crystal  symmetry  method  reaction energy for H2 release in the random phase approximation [eV per molecule]
barium aluminum hydride Ba2AlH7  C2/c  the RPA on a reaction (on r²SCAN's orbitals)  0.89